Calculated properties

GdB2 in P6/mmm
functional: PBE
net moment per formula unit: 0.00 μB

cubic Na-Cd compound NaCd in Fd-3m, No. 227
functional: r2SCAN
net moment m per formula unit: 0.00 μ_B

CaIBr in Pnma
functional: r2SCAN+rVV10
magnetic moment: 0.00 μB/formula unit

tetragonal ZnAl2S4 (zinc thioaluminate) in I-42m, No. 121
functional: r2SCAN
magnetic moment per formula unit: 0.00 μB

rhombohedral CaRh6As4 (calcium rhodium arsenide) in R-3m, No. 166
functional: r2SCAN
net moment: 0.00 μB/formula unit

CoVO4 in P4/nmm
functional: r2SCAN
net moment m per formula unit: 0.00 μ_B

L12 Fe3Pt in Pm-3m, No. 221
functional: PBEsol
net moment m per formula unit: 8.08 μ_B

hexagonal Ti5CuAs3 (titanium copper arsenide) in P63/mcm, No. 193
functional: r2SCAN
magnetic moment: 0.00 μB/formula unit

cubic Rb-Ga-Sn compound Rb4Ga4Sn19 in P-43n, No. 218
functional: r2SCAN+rVV10
total spin moment per formula unit: 0.00 μB

cubic Y3InN (yttrium indium nitride) in Pm-3m, No. 221
functional: PBEsol
magnetic moment per formula unit: 0.00 μB

rhombohedral Ti8C5 (titanium carbide) in R-3m, No. 166
functional: PBEsol
net moment: 0.00 μB/formula unit

hexagonal NaSb3F10 in P63, No. 173
functional: r2SCAN
magnetic moment per formula unit: 0.00 μB

tetragonal SrPb4Bi5Cu5O10Se5 in P4/n, No. 85
functional: r2SCAN+rVV10
total spin moment per formula unit: 0.00 μB

TbPtSb in F-43m
functional: HSE06
remark: other calculations of this phase find no net moment
total spin moment: 6.0 μB/formula unit

La2GaAlO6 in R-3
functional: PBE
magnetic moment: 0.00 μB per formula unit

NiBiO4 in I41md
functional: r2SCAN
net moment per formula unit: 1.00 μB